| Compound | Symmetry | Functional | Result | experimental value |
|---|---|---|---|---|
| L12 FeNi3 | - | r²SCAN | direction-averaged coefficient of linear thermal expansion (CLTE) at 300 K 10.3 ppm/°C; mean α_L (300–1000 K) 11.0 ppm/°C; fully quasi-harmonic thermal expansion coefficient at 300 K 10.9 ppm/°C; Gruneisen constant at 300 K 1.81; isochoric temperature derivative of pressure at 300 K 6.4 MPa/K; zero-point lattice expansion ΔV/V 0.52 % of volume | - |
| MoN | P63/mmc | r²SCAN | direction-averaged coefficient of linear thermal expansion (CLTE) at 300 K 7.3 ppm/°C; mean α_L (300–1000 K) 8.5 ppm/°C; fully quasi-harmonic thermal expansion coefficient at 300 K 7.8 ppm/°C; electronic component α_e of the coefficient of thermal expansion 0.1 ppm/°C; Gruneisen constant at 300 K 2.45; isochoric temperature derivative of pressure at 300 K 7.9 MPa/K | - |
| cubic Dy2O3 | Ia-3 | r²SCAN | direction-averaged coefficient of linear thermal expansion (CLTE) at 300 K 6.3 ppm/°C; mean α_L (300–1000 K) 7.4 ppm/°C; fully quasi-harmonic thermal expansion coefficient at 300 K 6.5 ppm/°C; Gruneisen constant at 300 K 1.28; isochoric temperature derivative of pressure at 300 K 2.9 MPa/K; zero-point lattice expansion ΔV/V 0.57 % of volume | linear thermal expansion coefficient = 8.5 10⁻⁶/K (mean), Grüneisen parameter = 1.214 (Mn2O3 type, polycrystal, 298 K) |
| orthorhombic ScCr6Ge6 | Amm2 | r²SCAN | direction-averaged coefficient of linear thermal expansion (CLTE) at 300 K 18.2 ppm/°C; fully quasi-harmonic thermal expansion coefficient at 300 K 20.0 ppm/°C; Gruneisen constant at 300 K 1.77; isochoric temperature derivative of pressure at 300 K 4.5 MPa/K; zero-point lattice expansion ΔV/V 0.75 % of volume; average atomic volume at 300 K 15.50 Å3/atom | - |
| YCo12B6 | R-3m | r²SCAN | direction-averaged coefficient of linear thermal expansion (CLTE) at 300 K 9.2 ppm/°C; mean α_L (300–1000 K) 10.7 ppm/°C; fully quasi-harmonic thermal expansion coefficient at 300 K 9.7 ppm/°C; electronic component α_e of the coefficient of thermal expansion 0.2 ppm/°C; Gruneisen constant at 300 K 1.69; isochoric temperature derivative of pressure at 300 K 5.9 MPa/K | - |